Calculated properties

Compound	Space group	Theory	Remark	Result
Ba3V2S8	R-3m	HSEsol	-	total magnetic moment 0.00 μB/formula unit
CoMn	R-3m	revPBE	doubtful; other calculations of this phase find no net moment	magnetic moment 1.10 μB/formula unit
NaEuSiO4	Pnma	r2SCAN meta-GGA	-	magnetic moment 6.00 μB per formula unit
Pd8Cu2Ag	#12	r2SCAN meta-GGA	-	magnetic moment per formula unit 0.56 μB